First-principles data

| crystal | symmetry | case | method | remark | result | experiment |
|---|---|---|---|---|---|---|
| Lu3CuO6 | P-1 | - | r2SCAN meta-GGA | - | lattice constant a 3.469 Å; lattice constant b 5.331 Å; lattice constant c 6.803 Å; density 9.246 g/cm³; mean distance to the nearest neighbour 2.018 Å; shortest distance from Cu to its first shell of neighbours 1.842 Å | - |
| orthorhombic Sr<sub>2</sub>AuAl | Amm2 | - | HSEsol | - | calculated band gap 0.0 eV | - |
| tetragonal VNi<sub>3</sub>Se<sub>4</sub> | P-42m | - | PET-OMat-S (machine-learned potential) | - | formation energy -0.4 eV per atom | - |
| ZnGa2SeS3 | Pnma | - | HSE06+D3 | - | calculated least direct gap 2.36 eV; density 4.23 g/cm³ | - |
| Au5Cu | - | (010) film, about 8 Å thick ({11-20} on the underlying hexagonal axes) | vdW-DF-cx | - | density of states within about 0.2 eV of the Fermi level 0.326 states/eV per atom | - |
| hexagonal Au<sub>10</sub>In<sub>3</sub> | P6<sub>3</sub>/m | - | r2SCAN meta-GGA | - | field gradient Vzz (In) -1.18 ×10²¹ V/m²; field gradient's asymmetry (In) 0.33; quadrupole coupling size (In) 21.9 MHz; highest NQR line (In) 3.63 MHz | - |
| cubic CoSe<sub>2</sub> | Pa-3 | - | r2SCAN meta-GGA | - | formation energy -0.3 eV per atom | formation enthalpy = -92.5 kJ/mol (298.15 K, from cell measurements at 343 to 431 K, electrochemical cell) |
| rhombohedral CsPaN<sub>2</sub> | R-3m | - | r2SCAN+rVV10 | - | magnetic moment 0.0 μB per atom | - |
| Zr2Rh3Pt3 | Pmmm | - | r2SCAN meta-GGA | - | colour CIELAB (L*) 79; colour CIELAB (a*) -3; colour CIELAB (b*) -4; colour CIELAB (C*) 5 | - |
| monoclinic CaYRhGe<sub>2</sub> | C2/m | - | r2SCAN meta-GGA | - | mean Bader charge (Ca) 1.36 e; mean Bader charge (Y) 1.66 e; mean Bader charge (Rh) -1.16 e; mean Bader charge (Ge) -0.93 e | - |
| tetragonal Sr<sub>2</sub>Rh<sub>3</sub>PtSn<sub>4</sub> | P-4m2 | 119Sn Mössbauer spectroscopy | r2SCAN meta-GGA | - | mean isomer shift against CaSnO3 or SnO2 1.72 mm/s | - |
| tetragonal MgTa<sub>2</sub>O<sub>6</sub> | P4<sub>2</sub>/mnm | neutral vacant Mg site (Va<sub>Mg</sub>), Mg-rich | r2SCAN meta-GGA | - | unrelaxed formation energy 10.63 eV; change of net moment 0.0 μB | - |
| cubic RuIrZnSn | F-43m | 119Sn Mössbauer spectroscopy | r2SCAN meta-GGA | - | isomer shift against CaSnO3 or SnO2 (Sn) 1.08 mm/s; quadrupole splitting (Sn) 0.00 mm/s | - |
| cubic AgMn<sub>2</sub>S<sub>4</sub> | Fd-3m | - | r2SCAN meta-GGA | - | field gradient's asymmetry (S) 0.00; quadrupole coupling size (S) 0.385 MHz; highest NQR line (S) 0.193 MHz | - |
| C14H23NOSi | P-1 | - | r2SCAN+rVV10 | - | distance to the next valence band 0.06 eV | - |
| BeHgS2 | R3m | (11-20) surface, 7.5 Å film | HSE06 hybrid DFT | - | surface electron affinity 3.8 eV | - |
| monoclinic Sr<sub>2</sub>UPuO<sub>6</sub> | P2<sub>1</sub>/c | - | r2SCAN+U | - | energy above hull 0.0 meV/atom; density 7.83 g/cm³ | - |
| Sr4Hf3Si(BO3)8 | R-3 | - | r2SCAN+rVV10 | - | volume 12 Å³ per atom | - |
| tetragonal SrIrCoB<sub>2</sub> | I-4m2 | (100) surface, 5.6 Å thick film | r2SCAN meta-GGA | - | surface energy 2.0 J/m² | - |
| rhombohedral Ba<sub>4</sub>MgSe<sub>5</sub> | R-3m | - | SevenNet-l3i5 (machine-learned potential) | without LO-TO splitting | highest zone-center phonon 190 cm⁻¹ | - |
| monoclinic AgMnAs<sub>2</sub>O<sub>7</sub> | C2 | - | r2SCAN+U | - | distance to the next valence band of its spin 0.08 eV | - |
| tetragonal Ba<sub>4</sub>In<sub>2</sub>Te<sub>2</sub>Se<sub>5</sub> | P4/mbm | - | r2SCAN+rVV10 | - | energy above hull 0.0 meV/atom; cohesive energy 4.24 eV/atom; density 5.65 g/cm³; formation energy with spin-orbit coupling -1.724 eV/atom | - |
| 4H-Ge | - | - | r2SCAN meta-GGA | - | bulk modulus 71 GPa | Ge (Fd-3m): bulk modulus = 77.2 GPa (isothermal) |
| tetragonal LaFe<sub>4</sub>Sn<sub>6</sub> | I-42m | - | r2SCAN meta-GGA | - | magnetisation 0.49 T; spin polarisation at Fermi level 2 % | - |
| Pa-3 PdAs2(100) on P-4m2 InGaAs2(100) [zincblende (110)] | - | - | r2SCAN+rVV10 | this method failed a lab check: work of separation | work of separation 1.14 J/m² | - |
| Ca2BiMnO6 | P21/m | - | r2SCAN+U | - | largest spin moment within a sphere 3.38 μB; best other order less best altermagnet -16 meV per magnetic atom | - |
| triclinic Mg<sub>8</sub>V<sub>5</sub>O<sub>16</sub> | P1 | - | r2SCAN+U shifted to the HSE06 gap | - | refractive index at long wavelengths 2.02; electronic permittivity 4.07; refractive index at 589 nm 2.28; birefringence at long wavelengths 0.250; birefringence at 589 nm 0.765; onset of direct absorption at 1 per μm 1.98 eV | - |
| Sr4Pt3Bi8 | P-4m2 | - | r2SCAN+rVV10 | - | states at Fermi level with spin-orbit coupling 0.53 per eV per atom | - |
| monoclinic Ba<sub>2</sub>Ir<sub>2</sub>InSn<sub>3</sub> | Cm | (001) surface, outermost layer Sn, subsurface BaIr and In and, on the other side, outermost layer Sn, subsurface BaIr and Sn | r2SCAN meta-GGA | - | mean surface energy 0.77 J/m²; mean tensile surface stress averaged over directions 0.6 N/m | - |
| LaMgNiCd | Cmc21 | - | r2SCAN meta-GGA | - | volume 22 Å³ per atom | - |
| rhombohedral Ca<sub>2</sub>Pd<sub>6</sub>P | R-3m | - | r2SCAN meta-GGA | - | electrons per atom (filled shells, Pd 4d) 9.4; band centre from the Fermi level (filled shells, Pd 4d) -3.11 eV; electrons per atom (filled shells, P 3p) 3.6; band centre from the Fermi level (filled shells, P 3p) -5.16 eV | - |
| tetragonal Rb<sub>2</sub>TlRuCl<sub>6</sub> | I4/m | 99Ru Mössbauer spectroscopy | r2SCAN+rVV10 | - | isomer shift against Ru metal (Ru) -0.67 mm/s; quadrupole coupling (Ru) -1.60 mm/s; field gradient Vzz (Ru) -20.7 ×10²¹ V/m²; field gradient's asymmetry (Ru) 0.00 | - |